DFT results

r2SCAN+rVV10 gives monoclinic Sb₃Sr (C2/m, monoclinic) a reflectance at a wavelength of 450 nm of 52 %, a reflectance at a wavelength of 550 nm of 50 %, a reflectance at a wavelength of 633 nm of 48 % and a reflectance at a wavelength of 650 nm of 47 %. r2SCAN gives tetragonal AlCr₄V (P4/mmm, tetragonal) a reflectance at a wavelength of 450 nm of 53 %, a reflectance at a wavelength of 550 nm of 51 %, a reflectance at a wavelength of 633 nm of 53 % and a reflectance at a wavelength of 650 nm of 53 %. r2SCAN predicts that tetragonal GaMg₅Zn (P4/mmm, tetragonal) has a reflectance at a wavelength of 450 nm of 80 %, a reflectance at a wavelength of 550 nm of 79 %, a reflectance at a wavelength of 633 nm of 82 % and a reflectance at a wavelength of 650 nm of 82 %. r2SCAN predicts that cubic Ge₆La₃Pd₂₀ (Fm3̄m, cubic) has a reflectance at a wavelength of 450 nm of 46 %, a reflectance at a wavelength of 550 nm of 44 %, a reflectance at a wavelength of 633 nm of 51 % and a reflectance at a wavelength of 650 nm of 53 %. r2SCAN gives orthorhombic Ag₃Al₄Ga (Pmn2₁, orthorhombic) a reflectance at a wavelength of 450 nm of 77 %, a reflectance at a wavelength of 550 nm of 78 %, a reflectance at a wavelength of 633 nm of 78 % and a reflectance at a wavelength of 650 nm of 77 %. r2SCAN+rVV10 predicts that monoclinic RhSe₄V (Cm, monoclinic) has a reflectance at a wavelength of 450 nm of 45 %, a reflectance at a wavelength of 550 nm of 44 %, a reflectance at a wavelength of 633 nm of 44 % and a reflectance at a wavelength of 650 nm of 44 %. r2SCAN predicts that orthorhombic Au₃Pd (Pmmn, orthorhombic) has a reflectance at a wavelength of 450 nm of 51 %, a reflectance at a wavelength of 550 nm of 56 %, a reflectance at a wavelength of 633 nm of 58 % and a reflectance at a wavelength of 650 nm of 58 %. r2SCAN predicts that tetragonal CIn₂Zr₆ (P4/mmm, tetragonal) has a reflectance at a wavelength of 450 nm of 54 %, a reflectance at a wavelength of 550 nm of 51 %, a reflectance at a wavelength of 633 nm of 52 % and a reflectance at a wavelength of 650 nm of 51 %.